Q: What does PET-OMAD-S (machine-learned potential) give for rock-salt lanthanum monotelluride?
A: The unit cell volume (8 atoms) is 260.9 Å³ and the volume per atom is 32.61 Å³.

Task: estimate the MS-PBEl result for Hf2 Rh1 Ru1 in Fm-3m, cubic.
Answer: unit cell volume 269.2 Å³, number of formula units Z 4 and volume per atom 16.83 Å³

Task: estimate the DFT (r2SCAN) result for Y2Pd4InSi3 in P-4m2.
Answer: unit cell volume 181.0 Å³, number of atoms in the cell 10 and volume per atom 18.10 Å³

Task: estimate the r2SCAN+rVV10 result for Li1 Se2 V1 in P6$_{3}$/mmc, hexagonal.
Answer: unit cell volume (Z = 2) 140.4 Å³